First-principles data

With HSE, we obtain for Zn<sub>3</sub>Hg<sub>3</sub>Se<sub>2</sub>S<sub>4</sub> (Cm, no. 8) a unit-cell volume (Z = 2) of 573.7 Å³. Calculations on ordered Bi<sub>2</sub>Te<sub>2.5</sub>S<sub>0.5</sub> (Cm, no. 8) with vdW-DF-cx yield a conventional cell volume of 652.8 Å³, a number of atoms in the cell of 20 and a volume per atom of 32.64 Å³. Calculations on In<sub>2</sub>IClBr<sub>4</sub> (P1, no. 1) with r²SCAN+D3(BJ) yield a cell volume V (8 atoms) of 259.5 Å³. With r²SCAN, we obtain for Cu<sub>2</sub>SiO<sub>3</sub> (P222<sub>1</sub>, no. 17) a conventional cell volume (12 atoms) of 193.2 Å³ and a volume per atom of 16.10 Å³. With r²SCAN, we obtain for Ga4SiGeSe2 (I-4) a volume of the unit cell of 375.1 Å³ and a number of formula units Z of 2. Calculations on Co<sub>6</sub>Ge<sub>2</sub>Si (Amm2, no. 38) with r²SCAN yield a unit cell volume (18 atoms) of 204.7 Å³. Calculations on thorium oxysulfide (ThOS) (P4/nmm, no. 129) with HSE yield a volume of the conventional unit cell (Z = 2) of 105.7 Å³. With Hartree-Fock, we obtain for geikielite (MgTiO3) (R-3) a unit cell volume (hexagonal axes) of 307.2 Å³, a number of formula units Z of 6 and a volume per atom of 10.24 Å³. With r²SCAN, we obtain for CuAgRbF5 (C2/c) a unit cell volume of 490.6 Å³ and a number of formula units Z of 4. Calculations on Y<sub>3</sub>InPN<sub>3</sub> (P4/mmm, no. 123) with r²SCAN yield a volume of the conventional unit cell (Z = 1) of 132.2 Å³. Calculations on MgHf<sub>3</sub>O<sub>4</sub> (Pm-3m, no. 221) with HSE yield a conventional cell volume (8 atoms) of 92.09 Å³. With rigid-ion Morse (force field), we obtain for cubic perovskite calcium tin oxide a volume of the conventional unit cell (5 atoms) of 64.69 Å³. Calculations on Ba<sub>3</sub>Sr<sub>3</sub>Be<sub>2</sub>O<sub>8</sub> (C2, no. 5) with r²SCAN yield a unit cell volume of 514.6 Å³ and a number of atoms in the cell of 32. With PET-OMAD-S (machine-learned potential), we obtain for ordered Mg<sub>0.25</sub>Zn<sub>0.75</sub>S (I-42m, no. 121) a unit-cell volume (16 atoms) of 320.3 Å³ and a volume per atom of 20.02 Å³. With MACE-MPA-0 (machine-learned potential), we obtain for Ta2IrRu5Si4 (I4/mmm) a cell volume of 331.5 Å³ and a number of atoms in the cell of 24. Calculations on NbWO<sub>4</sub> (Cmmm, no. 65) with GGA-PBEsol yield a unit cell volume of 135.7 Å³, a number of formula units Z of 2 and a volume per atom of 11.31 Å³. Calculations on LaMnNP (P4/nmm) with r²SCAN (remark: doubtful) yield a unit cell volume of 119.9 Å³, a number of atoms in the cell of 8 and a volume per atom of 14.98 Å³. Calculations on A15 Nb<sub>3</sub>Si (Pm-3n, no. 223) with r²SCAN+rVV10 yield a unit cell volume (8 atoms) of 131.6 Å³. Calculations on K<sub>2</sub>AgVO<sub>5</sub> (P2<sub>1</sub>/m, no. 11) with r²SCAN+rVV10 yield a unit cell volume of 312.8 Å³ and a number of atoms in the cell of 18. Calculations on PtZrF<sub>6</sub> (R-3, no. 148) with r²SCAN (remark: doubtful: the cell's symmetry or starting geometry may have kept it from a lower structure) yield a cell volume (hexagonal axes) of 444.9 Å³ and a number of formula units Z of 3. With r²SCAN, we obtain for Au<sub>3</sub>TaS<sub>3</sub>Te (R3m, no. 160) a cell volume V (hexagonal axes) of 647.3 Å³ and a number of formula units Z of 3. Calculations on Zr<sub>2</sub>TiVSb<sub>2</sub> (P-4m2, no. 115) with r²SCAN yield a unit-cell volume (Z = 1) of 120.2 Å³. Calculations on Zn<sub>3</sub>Al<sub>2</sub> (I4/mmm, no. 139) with GGA-PBEsol yield a cell volume of 150.8 Å³ and a number of atoms in the cell of 10. Calculations on ScAl<sub>3</sub>BN<sub>5</sub> (Cm, no. 8) with PET-OMat-S (machine-learned potential) yield a unit cell volume (Z = 2) of 206.5 Å³ and a volume per atom of 10.32 Å³. Calculations on MgHgS<sub>2</sub> (P4/mmm, no. 123) with PET-OMat-S (machine-learned potential) yield a unit cell volume of 80.05 Å³ and a number of formula units Z of 1. Calculations on Ti<sub>4</sub>MoWAl<sub>6</sub> (C2/m, no. 12) with r²SCAN yield a conventional cell volume of 374.6 Å³, a number of formula units Z of 2 and a volume per atom of 15.61 Å³. Calculations on Zr<sub>3</sub>SiGe<sub>2</sub>N<sub>8</sub> (C2, no. 5) with PET-OMat-S+D3(BJ) (machine-learned potential) yield a cell volume (Z = 2) of 348.1 Å³ and a volume per atom of 12.43 Å³. Calculations on TaRuRhGa (F-43m) with LDA yield a cell volume V of 227.5 Å³ and a number of formula units Z of 4. Calculations on Hf<sub>2</sub>Cu (I4/mcm, no. 140) with r²SCAN+rVV10 yield a unit cell volume (Z = 4) of 217.6 Å³. Calculations on calcium cyanamide (CaCN<sub>2</sub>) (R-3m, no. 166) with PET-OMat-S (machine-learned potential) yield a unit cell volume (hexagonal axes, 12 atoms) of 179.0 Å³. Calculations on Sr<sub>6</sub>Au<sub>2</sub>In (Immm, no. 71) with r²SCAN yield a volume of the unit cell of 1336 Å³, a number of atoms in the cell of 36 and a volume per atom of 37.12 Å³. With LDA, we obtain for InBi (P4/mmm) a cell volume V of 56.15 Å³ and a number of formula units Z of 1.